formula, symmetry, functional, highest linear electro-optical (Pockels) coefficient [pm/V], max. electro-optic FOM (n³r) [pm/V], largest n³r divided by the dielectric constant along the field [pm/V]
gamma-Zr(H2PO4)(PO4)·2H2O, -, r2SCAN and r2SCAN+rVV10, 1.13, 4.36, 0.61
GaZrSbO6, "P4_2nm, tetragonal", r2SCAN meta-GGA, 0.93, 9.20, 0.60
ordered Ba3As0.5P1.5, "R3, rhombohedral", r2SCAN and r2SCAN+rVV10, 0.99, 16.4, 1.10
La5GaSe8, "I-4, tetragonal", r2SCAN and r2SCAN+rVV10, 1.41, 38.9, 1.52
La2ZnTi3O10, "I-4m2, tetragonal", r2SCAN meta-GGA, 1.28, 16.1, 0.50
ordered Cd0.5Zn0.5SiP2, "I-4, tetragonal", r2SCAN meta-GGA, 3.31, 99.0, 8.42
indium sulphide (In2S3), "Imm2, orthorhombic", r2SCAN and r2SCAN+rVV10, 16.3, 213, 12.6
AgGaSiS4, "I-4, tetragonal", r2SCAN meta-GGA, 4.13, 52.5, 6.44
gallium sesquiselenide (Ga2Se3), "I4_1md, tetragonal", r2SCAN and r2SCAN+rVV10, 1.63, 20.2, 2.78
Ga2GeO4, "Ama2, orthorhombic", r2SCAN meta-GGA, 4.88, 34.1, 3.23
silver orthothiophosphate (Ag3PS4), "Pmn2_1, orthorhombic", r2SCAN meta-GGA, 3.89, 66.2, 6.76
Sc2Zr5O13, "R3, rhombohedral", r2SCAN meta-GGA, 0.89, 9.59, 0.28
ZnAlBS4, "I-4, tetragonal", r2SCAN meta-GGA, 1.67, 19.5, 2.48